We ran PBE0 on CuMnO2 in C2/m and found that its unit cell volume (Z = 2) is 93.04 Å³ and its volume per atom is 11.63 Å³.
When Ge7Si4C3 in R3m is calculated with PET-OMat-S (machine-learned potential), the unit cell volume (hexagonal axes, 42 atoms) is 735.4 Å³ and the volume per atom is 17.51 Å³.
When Ga₄PBi₃ in R3m is calculated with r²SCAN, the unit cell volume (hexagonal axes) is 694.3 Å³, the number of formula units Z is 3 and the volume per atom is 28.93 Å³.
We ran PET-OMat-S (machine-learned potential) on Ni3Sn2Sb2 in C2/m and found that its unit cell volume is 258.1 Å³ and its number of formula units Z is 2.
We ran GGA-PBEsol on HfTiRuNi in P4mm and found that its unit cell volume (4 atoms) is 59.20 Å³.
We ran SOGGA on BeHg₄STe₄ in Imm2 and found that its unit cell volume is 587.3 Å³ and its number of formula units Z is 2.
We ran r²SCAN on Rh₃Sn in P6₃/mmc and found that its unit cell volume is 120.9 Å³ and its number of formula units Z is 2.
We ran PET-MAD-S 1.6 (machine-learned potential) on NbWTiC3 in Amm2 and found that its unit cell volume (Z = 2) is 130.8 Å³.